Calculated properties

According to r²SCAN, NaNd2OsO6 [P2_1/c] has a Curie Weiss temperature without 4f moments of -76 K.
According to r²SCAN+U, TbCrTeO6 [P-31c] has a Curie Weiss temperature without 4f moments of -30 K.
At the r²SCAN+U level, DyCrTeO6 [P-31c] shows a Curie Weiss temperature without 4f moments of -31 K.